Calculated properties

Formula	Symmetry	Functional	Shear modulus [GPa]	Young's modulus [GPa]
hexagonal ScHTe	P63/mmc, hexagonal	r2SCAN	62	148